Simulation summary

According to r2SCAN+rVV10, fcc Au (100) deposited on orthorhombic BaTiO3 (100) has a shortest nearest-neighbor distance across the interface of 2.52 angstrom and an interface dipole (ID) of 0.849 eV. According to r2SCAN+rVV10, P3221 SiO2(10-10) on Pnma LaFeO3(110) has a shortest nearest-neighbor distance across the interface of 1.64 angstrom. At the r2SCAN+rVV10 level, rock-salt HoS (100) deposited on tetragonal TaO2 (110) shows a shortest nearest-neighbor distance across the interface of 2.14 angstrom and a ΔΦ (HoS relative to TaO2) of -1.11 eV. According to r2SCAN+rVV10, cubic HfB12 (110) deposited on orthorhombic Rb2S3 (100) has a shortest nearest-neighbor distance across the interface of 1.84 angstrom and an interface dipole (ID) of -0.08 eV. At the r2SCAN+rVV10 level, orthorhombic Co2Si (101) deposited on cubic PbSe (111) shows a shortest nearest-neighbor distance across the interface of 2.27 angstrom and an interface dipole (ID) of 1.50 eV. At the r2SCAN+rVV10 level, fcc Pt (100) deposited on monoclinic MgGeO3 (110) shows a shortest nearest-neighbor distance across the interface of 2.08 angstrom and an interface dipole (ID) of 0.903 eV. At the r2SCAN+rVV10 level, tetragonal FePt (101) deposited on tetragonal MgH2 (101) shows a shortest nearest-neighbor distance across the interface of 1.68 angstrom and an interface dipole (ID) of 0.610 eV. According to r2SCAN+rVV10, trigonal GeO2 (10-11) deposited on monoclinic HfS3 (001) has a shortest nearest-neighbor distance across the interface of 2.54 angstrom.